DFT (r2SCAN) predicts that B2 ScPt (Pm-3m, #221) has a phonon free energy at 50 K of 22 meV/atom, a phonon free energy at 100 K of 14 meV/atom, a phonon free energy at 200 K of -16 meV/atom, a phonon free energy at 298 K of -56 meV/atom, a phonon free energy at 600 K of -225 meV/atom and a phonon free energy at 1000 K of -507 meV/atom.